Na2TiO3 (No. 15) by r2SCAN meta-GGA => bandgap (r2SCAN, SOC not included) 4.15 eV
interface of Hg0.5Cd0.5S with Cd0.375Mg0.625S0.9375Se0.0625, coherently strained to (001)-oriented Hg0.5Cd0.5S by HSE06 + spin-orbit coupling => conduction-band offset (Cd0.375Mg0.625S0.9375Se0.0625 minus Hg0.5Cd0.5S) 1.38 eV, valence-band offset (Hg0.5Cd0.5S minus Cd0.375Mg0.625S0.9375Se0.0625) 0.626 eV, theoretical bandgap of Hg0.5Cd0.5S 1.16 eV, theoretical bandgap of Cd0.375Mg0.625S0.9375Se0.0625 3.16 eV
ZrRu2Si2 (No. 139) by HSE06 hybrid DFT => theoretical bandgap energy 0.00 eV
BaFe2O4 (Cmc21) by r2SCAN+U => elastic compliance constant s11 at T = 0 K 12.4 1/TPa, elastic compliance constant s22 at T = 0 K 11.3 1/TPa, elastic compliance constant s33 at T = 0 K 12.3 1/TPa, elastic compliance constant s12 at T = 0 K -3.50 1/TPa, elastic compliance constant s13 at T = 0 K -1.89 1/TPa, elastic compliance constant s23 at T = 0 K -5.48 1/TPa
ZnBePN3 (No. 9) by HSE06 hybrid DFT => theoretical bandgap energy 5.71 eV
Zr2MoGe2 (No. 127) by PET-OMAD-S (machine-learned potential) => E_f -0.76 eV per atom
Pt12CoNi2 (No. 87) by EAM (force field) => average volume per atom 14.1 Å3/atom
Mn6O11F (No. 1) by HSE06 hybrid DFT => theoretical bandgap energy 1.46 eV
NaCaAs (No. 129) by r2SCAN meta-GGA => crystallographic density Dx 3.11 g/cc, E_hull (compound itself excluded from the hull) 37 meV atom⁻¹, cohesion energy 3.03 eV per atom
magnesium orthotellurate (Mg3TeO6) (No. 148), point defect v_Te, site 3b at 0 0 0.5 by r2SCAN with HSE06 band edges => number of unpaired electrons in the -3 charge state 1, number of unpaired electrons in the -4 charge state 2, number of unpaired electrons in the -5 charge state 1
CsAgCeBr6 (No. 163) by r2SCAN+rVV10 => E_f -1.52 eV per atom
KBiP2S6 (No. 4), (001) slab by r2SCAN meta-GGA => γ_surf 0.19 J/m^2
Zr3CoGa3 (C2/m) by r2SCAN meta-GGA => total magnetic moment per atom 0.00 Bohr magnetons per atom
Y2ZrO5 (No. 15), (310) slab by G₀W₀@r2SCAN, with the vacuum from r2SCAN => G0W0 ionization potential of the most stable surface 7.77 eV, depth of the G0W0 conduction band minimum below the vacuum level at the most stable surface 2.39 eV
Zn3TeSe2 (Imm2), bands: hse06, direction: fastest, kelvin: 300, field: 100, length: 50 by ensemble Monte Carlo (on r2SCAN's valleys corrected by HSE06) => electron peak velocity v_peak 1.61 10⁷ cm/s, applied field needed to bring electrons to 90% of their highest drift velocity 18 kV/cm, threshold field Eth for peak electron velocity 23 kV/cm, drop in electron drift velocity from its peak to its value at twice the peak field 31 %, electron vd (100 kV/cm) 0.73 10⁷ cm/s, electron ⟨E⟩ at 100 kV/cm 1.123 eV
Al6Ge5 (No. 167), point defect v_Al, in the growth that favours it most by r2SCAN with HSE06 band edges => formation energy at the VBM for charge state 0 1.66 eV, formation energy at the VBM for charge state -1 1.66 eV, formation energy at the VBM for charge state -2 2.08 eV
KLiCu2Cl4 (No. 23) by MACE-MPA-0+D3(BJ) (machine-learned potential) => E_f -1.29 eV per atom
Na2TlPO4 (No. 121) by SevenNet-l3i5 (machine-learned potential) => average volume per atom 15.3 Å3/atom
Ag2GeSe2S (Cmc21), electrons by HSE06 + spin-orbit coupling => highest power factor normalised by the relaxation time at room temperature 1.6 ×10¹⁰ W/(m K² s), highest power factor normalised by the relaxation time at 600 K 4.2 ×10¹⁰ W/(m K² s), highest power factor normalised by the relaxation time at 900 K 7.3 ×10¹⁰ W/(m K² s)
Cs3SbCl7 (P4/mbm), 121Sb Mössbauer spectrum by r2SCAN+rVV10 => isomer shift at Sb nuclei (InSb standard) -4.21 mm/s, e²qQ for Sb 1.16 mm/s, Vzz(Sb) -2.66 ×10²¹ V/m², EFG asymmetry parameter η at the Sb site 0.38
TlMg2SbO6 (R3) by r2SCAN+rVV10 => average volume per atom 11.5 Å3/atom
SrNb2V2O11 (No. 8), free holes by r2SCAN + spin-orbit coupling => S (900 K, doping 1e+18 cm⁻³) 822 uV/K, S (900 K, doping 1e+19 cm⁻³) 624 uV/K, S (900 K, doping 1e+20 cm⁻³) 426 uV/K, S (900 K, doping 1e+21 cm⁻³) 235 uV/K
NbVO5 (No. 62), conduction electrons by HSE06 + spin-orbit coupling => S (900 K, doping 1e+18 cm⁻³) -667 uV/K, S (900 K, doping 1e+19 cm⁻³) -469 uV/K, S (900 K, doping 1e+20 cm⁻³) -277 uV/K, S (900 K, doping 1e+21 cm⁻³) -122 uV/K
HfTi5C2N4 (No. 25), point defect Mn_Ti (site 5 of 5), 1 in 20 by r2SCAN meta-GGA => spin polarization P close to the Fermi level -1.53 %